{"compound": "16H polytype of cadmium diiodide", "space_group": "P6_3mc", "system": "atomically thin sheet, 2-layer-thick film", "method": "r2SCAN+D3(BJ)", "cleavage energy [J m-2]": 0.20}
{"compound": "trigonal ordered In0.5Ga0.5Se", "space_group": "P3m1", "system": "atomically thin sheet, 3-layer-thick film", "method": "PET-OMat-S+D3(BJ) (machine-learned potential)", "cleavage energy [J m-2]": 0.32}